DFT results

HgNO3I in No. 62, neutral interstitial Cu (Cu_i), supercell size: 48 atoms
functional: r2SCAN+D3(BJ)
maximum host-atom displacement: 0.762 Å